Crystal & Space group & Theory & Heat of formation [eV per atom] \\
\hline
CrPtSb & F-43m & r²SCAN & -0.3 \\
TiCuAl$_2$ & P4/mmm & GGA-PBE & -0.3 \\